MgCu2-type GdAl2 | DFT (PBEsol) | net magnetic moment: 2.5 μB/atom; vs experimental value: saturation moment per atom = 2.32 μB (C15)
In2Si2O7 [C2/m] | r2SCAN with the gap of HSE06, with independent particles | film's extinction coefficient k at 633 nm: 0.00 | film's refractive index n at 633 nm: 1.75
trigonal BeCd5S4Te2 [P3m1] | BEEF-vdW | lowest optical phonon at the zone centre (negative if imaginary): 18.33 cm⁻¹
Ba2NiPtO6 [P-3m1] | hybrid DFT (HSE06) | electronic permittivity: 4.86 | refractive index: 2.20 | birefringence: 0.602 | reflectance below the gap: 0.141 | electronic polarisability: 19.2 Å³ per formula unit
cubic ordered In0.875Ga0.125P [F-43m] | hybrid DFT (HSE06) | theoretical band gap: 1.4 eV
Ba9SrTi10O30 [P4] | DFT (LDA) | formation energy: -3.5 eV/atom
monoclinic VPd2Pt4 [C2/m] | DFT (r2SCAN) | field gradient Vzz (V): 0.95 ×10²¹ V/m² | field gradient's asymmetry (V): 0.46 | quadrupole coupling size (V): 1.20 MHz | highest NQR line (V): 0.251 MHz | field gradient Vzz (Pd): 3.63 ×10²¹ V/m² | field gradient's asymmetry (Pd): 0.75
tetragonal TaMoVCrC2 [P4mm] | HSEsol | elastic constant C33: 579.6 GPa | elastic constant C44: 164.0 GPa | Poisson's ratio (Hill average): 0.241 | longitudinal speed of sound in a polycrystal: 7.502 km/s | transverse speed of sound in a polycrystal: 4.382 km/s | elastic Debye temperature: 649.4 K
tetragonal CeSF [P4/nmm], (001) in-plane biaxial strain of -0.75% | DFT (r2SCAN) | spin polarisation near the Fermi level: 97.72 % | largest spin moment on one atom: 0.934 μB
tetragonal La3Mg2Ag [P4/mmm] | DFT (r2SCAN) | field gradient Vzz (Mg): 0.30 ×10²¹ V/m² | field gradient's asymmetry (Mg): 0.00 | quadrupole coupling size (Mg): 1.47 MHz | highest NQR line (Mg): 0.440 MHz | field gradient Vzz (Ag): -3.01 ×10²¹ V/m² | field gradient's asymmetry (Ag): 0.00
Ca1.3Sr0.7CuO3 [Immm], random solid solution | DFT (r2SCAN) | mean sizes of spin moments in atomic spheres (Cu): 0.47 μB
Ca3Ni7Sn2 [R-3m] | DFT (r2SCAN) | colour CIELAB (L*): 78 | colour CIELAB (a*): 2 | colour CIELAB (b*): 10 | colour CIELAB (C*): 10